## perovskite CdO₃Sn(100) slab, film thickness 5.6 Å
r2SCAN+D3(BJ)-ATM results
conduction band minimum below the vacuum level: 4.90 eV

## ordered W₀.₂₅Mo₀.₇₅S₂(0001) slab (P6̄m2), terminated by S over Mo, S, S, Mo, S, S and Mo, from the bulk band edges
hybrid DFT (HSE06) results
conduction band minimum below the vacuum level: 4.23 eV

## lead selenide (PbSe) (Cmcm), (001) slab, terminated by a half layer of PbSe over PbSe, from the bulk band edges
r2SCAN+rVV10 results
conduction band minimum below the vacuum level: 3.79 eV
measured: PbSe (Fm-3m): surface electron affinity = 4.2 eV

## yttrium scandium oxide (Y₃ScO₆) (Cmc2₁), (100) slab, terminated by Y over 2 O, from the bulk band edges
DFT (r2SCAN) results
conduction band minimum below the vacuum level: -0.36 eV

## yttrium scandium nitride (YScN₂) (P4/mmm), (001) slab, terminated by ScN over YN, from the bulk band edges
hybrid DFT (HSE06) results
conduction band minimum below the vacuum level: 3.71 eV

## zinc indium tin arsenide (ZnIn₂SnAs₄) (I4̄2m), (001) slab, terminated by a half layer of In over 2 As, from the bulk band edges
r2SCAN+rVV10 results
conduction band minimum below the vacuum level: 4.40 eV

## barium lanthanum copper sulfide (BaLaCuS₃) (Pnma), (101) slab, terminated by Ba over S, S and S, from the bulk band edges
hybrid DFT (HSE06) results
conduction band minimum below the vacuum level: 1.56 eV

## InSbSe3, sheet
DFT (r2SCAN) results
conduction band minimum below the vacuum level: 4.73 eV

## double perovskite Ba₂O₆TaY(111) slab (Fm3̄m), terminated by a half layer of Y over BaO₃, from the bulk band edges
hybrid DFT (HSE06) results
conduction band minimum below the vacuum level: -1.25 eV

## orthorhombic Y2Mo3O12 (Pbcn), (100) surface, ending in O over O and MoO, from the bulk band edges
DFT (r2SCAN) results
conduction band minimum below the vacuum level: 3.99 eV

## AlCaHSi(101̄0) slab (P3m1), terminated by Ca over Si, from the bulk band edges
DFT (r2SCAN) results
conduction band minimum below the vacuum level: 1.89 eV

## Ag2SnSe3 (Cmc21), (010) surface, 3.7 Å film
DFT (r2SCAN) results
conduction band minimum below the vacuum level: 4.20 eV

## AlBa₂O₆Sb(111) slab (Fm3̄m), terminated by a half layer of Al over BaO₃, from the bulk band edges
hybrid DFT (HSE06) results
conduction band minimum below the vacuum level: 1.95 eV

## LiSrSb (Pnma), (100) surface, ending in half a plane of Sr over Li, Sb, Sb, Li, 2 Sr and Li, from the bulk band edges
hybrid DFT (HSE06) results
remark: The ionisation energy lies outside the usual range, so it may be wrong
conduction band minimum below the vacuum level: 0.60 eV

## potassium bismuth oxide (KBiO₂) (C2/c), (100) slab, film thickness 9.6 Å
TPSS results
conduction band minimum below the vacuum level: 2.92 eV

## vanadium oxide (V₂O₅) (Pnma), (011) slab, terminated by O over V, from the bulk band edges
r2SCAN+rVV10 results
conduction band minimum below the vacuum level: 6.43 eV
measured: V2O5 (Pmmn): surface electron affinity = 6.46 eV